We ran EAM (force field) on trigonal Al3 Cu2 (space group P-3m1, #164) and found that its volume of the unit cell is 68.62 Å³ and its number of atoms in the cell is 5.
We ran r2SCAN+U on tetragonal F6 Fe1 K2 Li1 (space group P4/mmm, #123) and found that its volume of the unit cell (Z = 1) is 130.1 Å³.
We ran DFT-LDA on orthorhombic Br3 Cl2 Nb1 Rb2 Se1 (space group Fmm2, #42) and found that its volume of the unit cell (36 atoms) is 999.0 Å³.
We ran r²SCAN on triclinic Ni2 Pd13 (space group P-1, #2) and found that its volume of the unit cell (Z = 1) is 217.9 Å³.
We ran GGA-PBE on rock-salt PbTe (space group Fm-3m) and found that its volume of the unit cell (Z = 4) is 283.4 Å³.
When hexagonal C1 Hf2 Se1 (space group P63/mmc, #194) is calculated with r²SCAN, the volume of the unit cell is 126.8 Å³ and the number of formula units Z is 2.
When cubic CoS (cobalt monosulfide) (space group F-43m, #216) is calculated with HSE, the volume of the unit cell (Z = 4) is 117.4 Å³.
When triclinic O28 Rb6 V11 (space group P1, #1) is calculated with r²SCAN, the volume of the unit cell is 697.5 Å³ and the number of formula units Z is 1.
When tetragonal Ga3 Rh1 Ru2 (space group P4/mmm, #123) is calculated with r²SCAN, the volume of the unit cell is 80.82 Å³, the number of formula units Z is 1 and the volume per atom is 13.47 Å³.
We ran GGA-PBEsol on TiZn5Sb (space group P4/mmm) and found that its volume of the unit cell (Z = 1) is 118.3 Å³ and its volume per atom is 16.90 Å³.
When HfBi2 (space group I4/mcm) is calculated with r²SCAN, the volume of the unit cell is 315.4 Å³ and the number of formula units Z is 4.
When tetragonal Co4 Ni5 (space group I4/mmm, #139) is calculated with MACE-MPA-0 (machine-learned potential), the volume of the unit cell is 197.5 Å³ and the number of atoms in the cell is 18.
We ran PET-OMat-S (machine-learned potential) on rhombohedral P2 Ru3 Ti2 (space group R3m, #160) and found that its volume of the unit cell (hexagonal axes) is 302.3 Å³ and its number of formula units Z is 3.
We ran HSE on cubic K2O (potassium monoxide) (space group Fd-3m, #227) and found that its volume of the unit cell is 1554 Å³, its number of formula units Z is 8 and its volume per atom is 64.75 Å³.
When CoCu2Sn (space group Pmmn) is calculated with GGA-PBEsol, the volume of the unit cell is 105.0 Å³ and the number of formula units Z is 2.
When rhombohedral C1 Cr1 N1 Ti1 (space group R3m, #160) is calculated with SevenNet-l3i5 (machine-learned potential) (remark: not the ground state), the volume of the unit cell (hexagonal axes, 12 atoms) is 113.2 Å³.
When YIn2GaN4 (space group Cm) is calculated with SevenNet-l3i5 (machine-learned potential), the volume of the unit cell (Z = 2) is 247.9 Å³ and the volume per atom is 15.49 Å³.
When monoclinic C6H12ClNO2 (space group P21, #4) is calculated with r2SCAN+rVV10, the volume of the unit cell is 381.0 Å³ and the number of formula units Z is 2.
When triclinic S2 Se1 Tm2 (space group P1, #1) is calculated with r²SCAN, the volume of the unit cell (10 atoms) is 260.6 Å³ and the volume per atom is 26.06 Å³.
When tetragonal As2 Ba1 Fe1 Zn1 (space group P4/nmm, #129) is calculated with r²SCAN, the volume of the unit cell is 222.5 Å³ and the number of formula units Z is 2.
When rhombohedral H4 La2 Te1 (space group R-3m, #166) is calculated with ωB97X, the volume of the unit cell (hexagonal axes, 21 atoms) is 360.3 Å³.
When cubic Ba2 O6 Os1 Sc1 (space group Fm-3m, #225) is calculated with r²SCAN, the volume of the unit cell (Z = 4) is 542.8 Å³ and the volume per atom is 13.57 Å³.
When cubic Ag1 Pb1 (space group Pm-3m, #221) is calculated with EAM (force field), the volume of the unit cell is 46.29 Å³ and the number of formula units Z is 1.
When wurtzite indium(III) antimonide is calculated with PBE+D3(BJ), the volume of the unit cell is 142.0 Å³ and the number of atoms in the cell is 4.